Simulation summary

Within r2SCAN+rVV10, C16H11N2OP [P-1] is found to have an electron DOS mass mde of 6.0 m_0, a conduction band effective density of states Nc at 300 K of 3.7e+20 cm^-3, a gap to the next-higher conduction band of 0.10 eV, an effective hole mass of 6.5 m_0, a hole DOS mass mdh of 9.2 m_0 and an effective density of states for holes at T = 300 K of 7e+20 cm^-3.
Within r2SCAN+U, CaNi2(PO4)2 [C2/c] is found to have a b-axis hole effective mass of 4.9 m_0, an effective mass of holes at 5° to the a-axis of 9.4 m_0 and a hole effective mass at 5 degrees from the direction perpendicular to the ab plane of 47 m_0.